First-principles data

According to the Bethe-Salpeter equation (on r²SCAN's bands), LiNbO3-type lithium tantalate has a binding energy of the lowest singlet exciton by the Bethe-Salpeter equation of 0.714 eV, a height of the lowest singlet exciton above the lowest triplet of 179.2 meV, a best-polarised oscillator strength of the first bright exciton of 2.4 per nm³, a total oscillator strength of the first bright exciton of 1.62 per nm³, a separation of the lowest singlet from the first that isn't dark of 0.000 meV and a height of the first bright exciton above the lowest singlet of 171 meV.
According to r²SCAN, Ca4NiSn8 (space group Pmm2) has an interband ε2 (0.5 eV) of 106, an interband ε2 (0.75 eV) of 75, an interband ε2 (1 eV) of 50, an interband ε2 (1.25 eV) of 38, an interband ε2 (1.5 eV) of 23 and an interband ε2 (2 eV) of 12.
At the rMS-RPBEl level, Cu2SiO4 (space group I-42d) shows a density of states within about 0.4 eV of the Fermi level of 0.409 states/eV per atom, a spin polarisation near the Fermi level of -70.53 % and a largest spin moment on one atom of 0.686 μB.
At the r²SCAN+rVV10 level, CsCrP2Se4S3 (space group C2) shows an electron density of states mass of 6.2 m_e, an effective density of conduction states at 300 K of 3.9e+20 per cm³, a distance to the next conduction band of its spin of 0.01 eV, a hole mass of 5.2 m_e, a hole density of states mass of 5.2 m_e and an effective density of valence states at 300 K of 3e+20 per cm³.